Simulation summary

Q: What does r2SCAN meta-GGA give for MnNi10 (space group C2/m) (+2.4% uniaxial strain along [010])?
A: The density of states within about 0.4 eV of the Fermi energy is 0.980 states/eV per atom, the near-EF spin polarization is -67.37 % and the maximum atom-resolved spin moment is 3.525 Bohr magnetons.